{"formula": "Hg2Mg2S3Se", "sg": "P3m1", "xc": "DFT (PBE)", "unit cell volume [Å³]": 414.3, "number of formula units Z": 2, "volume per atom [Å³]": 25.89}
{"formula": "GeLuSi", "sg": "Cmcm", "xc": "DFT (PBEsol)", "unit cell volume (12 atoms) [Å³]": 222.6}
{"formula": "platinum(II) sulfide (PtS)", "sg": "P42/mmc", "xc": "RPBE", "unit cell volume (Z = 2) [Å³]": 77.96, "volume per atom [Å³]": 19.49}
{"formula": "Cd3MgO6Zn2", "sg": "P31m", "xc": "MACE-MPA-0 (machine-learned potential)", "unit cell volume (Z = 1) [Å³]": 174.7}